We ran r²SCAN on Na2RuH2F8 [C2/m] and found that its energy above hull is 0.0 meV/atom, its cohesive energy is 3.82 eV/atom and its density is 3.39 g/cm³.

When MgNi3F8 [R-3m] is calculated with r2SCAN+U+rVV10, the energy above hull is 106 meV/atom and the density is 4.36 g/cm³.

When Cu2(SeO3)2·H2O [P2_1/c] is calculated with r²SCAN, the energy above hull is 1 meV/atom, the cohesive energy is 3.73 eV/atom and the density is 4.29 g/cm³.

We ran r2SCAN+rVV10 on FrB3H8 [Cmcm] and found that its energy above hull is 33 meV/atom, its density is 3.13 g/cm³ and its formation energy with spin-orbit coupling is -0.274 eV/atom.

When strontium nickel molybdate (Sr2NiMoO6) [P2_1/c] is calculated with r2SCAN+U, the energy above hull is 0.0 meV/atom and the density is 5.80 g/cm³.

We ran r2SCAN+U on NaBaCe2(CO3)4F [P6_3/mmc] and found that its energy above hull is 0.0 meV/atom and its density is 4.50 g/cm³.

When Ba2La(CO3)3F [P21/m] is calculated with r²SCAN, the energy above hull is 0.0 meV/atom, the cohesive energy is 6.22 eV/atom and the density is 4.66 g/cm³.

We ran r²SCAN on SmMoO4Br [P-1] (remark: 4f levels left out) and found that its energy above hull is 0.0 meV/atom and its density is 5.02 g/cm³.

When Tl4AcNp3O12 [C2/m] is calculated with r2SCAN+U, the energy above hull is 36 meV/atom and the density is 9.51 g/cm³.

We ran r²SCAN on Ag2CuMgCl6 [P1] and found that its energy above hull is 56 meV/atom, its cohesive energy is 2.99 eV/atom and its density is 3.98 g/cm³.

We ran r2SCAN+U on Ba2NiPtO6 [P-3m1] and found that its energy above hull is 14 meV/atom, its density is 7.25 g/cm³ and its formation energy with spin-orbit coupling is -1.845 eV/atom.

When geminite (CuHAsO4·H2O) is calculated with r2SCAN+U+rVV10, the energy above hull is 0.0 meV/atom and the density is 3.73 g/cm³. Experimentally, it has a density of 3.65 g/cm³.